Li3Ni2 (R-3m, #166) by PBEsol -> unit cell volume (hexagonal axes) 182.0 Å³, number of formula units Z 3, volume per atom 12.13 Å³
Ge8STe7 (Pmmm) by PET-OMAD-S (machine-learned potential) -> cell volume V (16 atoms) 398.3 Å³, volume per atom 24.89 Å³
B2NSb (P3m1, #156) by SevenNet-0 (machine-learned potential) (remark: doubtful: it relaxed to a cell whose proportions differ from the given one's by over 8%) -> unit cell volume (4 atoms) 45.16 Å³, volume per atom 11.29 Å³
PbCdSSe (R3m, #160) by PET-MAD-S 1.6 (machine-learned potential) -> volume of the conventional unit cell (hexagonal axes) 347.5 Å³, number of atoms in the cell 12, volume per atom 28.96 Å³
GeSi3O8 (C2/m, #12) by SevenNet-0 (machine-learned potential) -> unit cell volume 202.2 Å³, number of formula units Z 2
Zr4PdAg (P4/mmm, #123) by r2SCAN -> volume of the unit cell 124.0 Å³, number of atoms in the cell 6
NaMgAs (P4/nmm) by r2SCAN -> unit-cell volume (Z = 2) 137.3 Å³, volume per atom 22.88 Å³
CaCN2 (R-3m) by PBEsol -> unit cell volume (hexagonal axes, Z = 3) 171.7 Å³
KICl (Cm, #8) by HSE06 -> unit-cell volume 512.5 Å³, number of formula units Z 4
Cu2GeSeTe2 (Cm, #8) by PBEsol -> cell volume V 293.4 Å³, number of atoms in the cell 12
VMo2 (Cmcm, #63) by r2SCAN+SOC -> unit cell volume (Z = 4) 177.3 Å³, volume per atom 14.77 Å³
ordered In0.5Ga0.5BN2 (I-42m, #121) by vdW-DF2 -> cell volume (16 atoms) 157.6 Å³